HSE gives BaGaGeH in P3m1 an E_f of -0.57 eV/atom.
r²SCAN gives AgReO4 in I41/a an E_f of -1.34 eV/atom. In experiments on it, the formation enthalpy is -736.38 kJ/mol, or -1.272 eV/atom.
r2SCAN+D4 predicts that triclinic Hg3 O4 S1 in P-1 has an E_f of -0.93 eV/atom.
GGA-PBEsol gives cubic Nb1 W1 in Pm-3m an E_f of -0.04 eV/atom.
GGA-PBE predicts that tetragonal Ba1 Cu2 Se2 in I4/mmm has an E_f of -0.86 eV/atom.
r2SCAN+rVV10 gives triclinic Cs1 O6 P1 S1 in P1 an E_f of -1.92 eV/atom.
r²SCAN gives orthorhombic Ag13 Mg7 in Imm2 an E_f of -0.11 eV/atom.
r²SCAN predicts that SrBi2Po4 in R-3m has an E_f of -0.58 eV/atom.